Within r2SCAN+SOC, hexagonal Ti<sub>3</sub>SiN<sub>2</sub> in P6<sub>3</sub>/mmc is found to have a volume of the unit cell of 135.6 Å³, a number of formula units Z of 2 and a volume per atom of 11.30 Å³. Within r2SCAN meta-GGA, monoclinic Ca<sub>6</sub>Te<sub>2</sub>S<sub>3</sub>Se in C2 is found to have a volume of the unit cell (24 atoms) of 640.4 Å³ and a volume per atom of 26.69 Å³.